Computed values

Task: estimate the DFT (r2SCAN) result for tetragonal intermetallic Sc3TiIr4 (space group P4/mmm).
Answer: wavelength of the reflectance dip 490 nm and reflectivity at the dip 43 %

Q: What does DFT (r2SCAN) give for hexagonal intermetallic NiZn5 (space group P-62m)?
A: The wavelength of the reflectance dip is 630 nm and the reflectivity at the dip is 44 %.

Task: estimate the DFT (r2SCAN) result for tetragonal intermetallic Ba2Mg4InGa3 (space group P-4m2).
Answer: wavelength of the reflectance dip 690 nm and reflectivity at the dip 43 %

Task: estimate the DFT (r2SCAN) result for orthorhombic intermetallic Ag4Au3Ga (space group Immm).
Answer: wavelength of the reflectance dip 400 nm and reflectivity at the dip 36 %

Task: estimate the DFT (r2SCAN) result for Ca3ScSe4 (space group P4/mmm).
Answer: wavelength of the reflectance dip 650 nm and reflectivity at the dip 8 %

Q: What does DFT (r2SCAN) give for YTiNi2 (space group P4/mmm)?
A: The wavelength of the reflectance dip is 460 nm and the reflectivity at the dip is 42 %.

Task: estimate the DFT (r2SCAN) result for monoclinic intermetallic Mg2RhZn (space group Pm).
Answer: wavelength of the reflectance dip 450 nm and reflectivity at the dip 46 %

Q: What does DFT (r2SCAN) give for orthorhombic intermetallic LaAu (space group Pnma)?
A: The wavelength of the reflectance dip is 410 nm and the reflectivity at the dip is 31 %.

Q: What does DFT (r2SCAN) give for TaNbGaC (space group P63mc)?
A: The wavelength of the reflectance dip is 560 nm and the reflectivity at the dip is 46 %.

Q: What does DFT (r2SCAN) give for Hf2RuB2 (space group P4/mbm)?
A: The wavelength of the reflectance dip is 460 nm and the reflectivity at the dip is 48 %.

Task: estimate the DFT (r2SCAN) result for cubic CGa2Mn6N (space group Fm-3m).
Answer: wavelength of the reflectance dip 720 nm and reflectivity at the dip 49 %

Task: estimate the DFT (r2SCAN) result for orthorhombic ordered Sn0.5Ge0.5P (space group Ima2).
Answer: wavelength of the reflectance dip 720 nm and reflectivity at the dip 49 %